First-principles data

Ba4WN4Cl2 (space group P21/m)
functional: r²SCAN+rVV10
electric field gradient V_zz at W: 9.27 ×10²¹ V/m²
asymmetry parameter of the electric field gradient at W: 0.79

a-N₁₈.₁₈O₄₅.₄₅Si₃₆.₃₆, Ni substitutional on Si, average over sites
functional: DFT-HSE06
remark: this method missed its lab check in oxides; a learned potential made the glass; HSE06 spreads holes too much in silica
E_t − E_V, vertical transition 0 → -1: 2.16 eV
vertical (Franck–Condon) 0 → -1 transition level below the CBM: 3.27 eV
E_t − E_V, vertical transition -1 → -2: 4.20 eV
vertical (Franck–Condon) -1 → -2 transition level below the CBM: 1.25 eV
E_t − E_V, vertical transition -2 → -1: 1.79 eV
vertical (Franck–Condon) -2 → -1 transition level below the CBM: 3.69 eV

Hf₃FeGa₃Ge₂ (space group P6̄2m)
functional: DFT-r2SCAN
DOS at E_F: 0.48 per eV per atom

TiIrP (space group F-43m)
functional: DFT-PBEsol
frequency of the lowest Γ-point optical mode (negative values denote imaginary frequencies): 261.7 cm-1
average high-frequency dielectric constant: 17.42
mean κ_lat (T = 300 K): 25.59 W/m-K
isotropic average of the lattice thermal conductivity tensor at 300 K in the absence of isotopic disorder: 26.29 W/m-K
orientationally averaged refractive index in the long-wavelength limit: 4.173
birefringence Δn (n_e − n_o): 0.000

YTaO₄ (space group P2₁/c)
functional: DFT-r2SCAN
energy separation ΔE to the next valence band: 0.28 eV

A15 Ti₃Au, W substitutional on Au, 12.5% W doping
functional: DFT-PBEsol
density of electronic states g(E) within roughly 0.4 eV on either side of the Fermi level: 1.194 states/eV per atom

Sr3SnOSe4 (space group Pnma)
functional: DFT-r2SCAN
crystallographic density D_x: 4.75 g/cc
energy above the convex hull of competing phases: 148 meV per atom
E_coh: 4.22 eV atom⁻¹

Heusler Fe₂VGe
functional: DFT-r2SCAN
Fe 3d PDOS per atom integrated over occupied states: 7.0
band center ε_3d − E_F of occupied Fe states: -2.42 eV
V 3d PDOS per atom integrated over occupied states: 4.0
band center ε_3d − E_F of occupied V states: -2.60 eV
Ge 4s PDOS per atom integrated over occupied states: 1.4
band center ε_4s − E_F of occupied Ge states: -10.56 eV

Rh2HfSi (space group Cmcm)
functional: DFT-r2SCAN
electric field gradient V_zz at Rh: 8.03 ×10²¹ V/m²
asymmetry parameter of the electric field gradient at Rh: 0.32
electric field gradient V_zz at Hf: -8.25 ×10²¹ V/m²
asymmetry parameter of the electric field gradient at Hf: 0.24
magnitude of the Hf quadrupole coupling constant: 673 MHz
highest NQR transition frequency for Hf: 143 MHz

VCr₄Ir₅ (space group P4/mmm)
functional: r²SCAN with spin–orbit coupling
anisotropy constant K: -12.5 MJ/m³
magnetic anisotropy energy (MAE): -2.7 meV per magnetic atom

TaOsC (space group P4/nmm)
functional: DFT-r2SCAN
K_0: 345 GPa

BaLaCuTeSe₂ (space group Pnma)
functional: r²SCAN+rVV10
Ba 5p PDOS per atom integrated over occupied states: 6.0
centre of gravity of the occupied Ba 5p states with respect to the top of the valence band: -13.09 eV
La 5d PDOS per atom integrated over occupied states: 1.8
La 4f PDOS per atom integrated over occupied states: 0.2
centre of gravity of the occupied La 4f states with respect to the top of the valence band: -1.52 eV
Cu 3d PDOS per atom integrated over occupied states: 9.8

K2NiF4-type Ca2SiO4 (space group I4/mmm)
functional: DFT-r2SCAN
dominant Raman mode frequency: 334 cm-1
percent area of the most intense Raman band: 75
scattering efficiency of the strongest Raman-active phonon: 31 ×10⁻⁹ per cm per sr
total Raman scattering efficiency: 41 ×10⁻⁹ per cm per sr
average ion-clamped dielectric constant: 3.50

Ba₃Ga₄Sn₂ (space group C2/m)
functional: SevenNet-l3i5 (machine-learned potential)
remark: without LO-TO splitting
highest Γ-point phonon frequency: 172 cm-1

RbNa₂As (space group Pmmn)
functional: r²SCAN+rVV10
convex hull distance ΔE_hull: 13 meV per atom
E_coh: 2.04 eV atom⁻¹
crystallographic density D_x: 2.76 g/cc

Pd6AuH3 (space group P1)
functional: DFT-r2SCAN
calculated bandgap: 0.00 eV

ScNbPt₂Sn₂ (space group Pmn2₁), valence-band holes
functional: r²SCAN with spin–orbit coupling
remark: The undoped crystal's own electrons and holes change the coefficient by 10 μV/K or more up to 10¹⁸ per cm³ at 600 K and up to 10¹⁹ at 900 K, and the second set's often at heavier doping and lower temperature too. Those values, of which some even have their sign reversed, hang on the gap, and on giving electrons and holes the same relaxation time. HSE06 gives these bands a gap of 0.88 eV
maximum PF/τ at 300 K: 6.6 ×10¹⁰ W/(m K² s)
maximum PF/τ at 600 K: 12 ×10¹⁰ W/(m K² s)
maximum PF/τ at 900 K: 18 ×10¹⁰ W/(m K² s)

BaZrₓGe₁₋ₓO₃ (x = 0.25)/K₀.₅Na₀.₅Ta₀.₂₅Nb₀.₇₅O₃ interface, coherently strained to (001)-oriented K₀.₅Na₀.₅Ta₀.₂₅Nb₀.₇₅O₃
functional: a dielectric-dependent hybrid with spin–orbit coupling
valence band offset (BaZr₀.₂₅Ge₀.₇₅O₃ relative to K₀.₅Na₀.₅Ta₀.₂₅Nb₀.₇₅O₃): 0.282 eV
calculated band gap of BaZr₀.₂₅Ge₀.₇₅O₃: 3.911 eV
calculated band gap of K₀.₅Na₀.₅Ta₀.₂₅Nb₀.₇₅O₃: 3.202 eV

SrPd₂AsP₃ (space group Imm2), biaxially strained by +1.6% in the (010) plane
functional: DFT (LDA)
volume per atom: 20.0 Å³ per atom

NdB₃O₆ (space group C2/c), B self-interstitial
functional: r²SCAN with HSE06 band edges
remark: further charges may be stable
N_unpaired (q = +3): 0.00
N_unpaired (q = +1): 0.00
N_unpaired (q = -1): 0.00
N_unpaired (q = -2): 1
N_unpaired (q = -3): 0.00

chalcopyrite CuAlTe₂, Ru substitutional on Cu, substitution level 1/8
functional: DFT-PBEsol
energy of substitution: 2.54 eV

InAlAsBi (space group Pmmn)
functional: DFT-HSE06
calculated bandgap: 0.00 eV

Sc6Au2CO (space group Fm-3m)
functional: DFT-r2SCAN
distance between the nearest scandium and carbon atoms: 2.19 Å
distance between the nearest scandium and oxygen atoms: 2.22 Å
distance between the nearest scandium and gold atoms: 3.12 Å

SiGe₄C (space group P3m1), uniaxially strained by +0.75% along [11̄00]
functional: DFT-HSE06
calculated bandgap: 0.00 eV